Simulation summary

Calculations on FeTiO3 (P-1) with r²SCAN+U yield a shear modulus of 67 GPa and a Young's modulus of 178 GPa.
Calculations on Sr on La's site in hexagonal La2O3 (P-3m1) with hybrid DFT (HSE06) (remark: the host may rearrange around Sr_La(+1)) yield a transition level above valence band (+1/0) of 0.41 eV and a transition level below conduction band (+1/0) of 4.90 eV.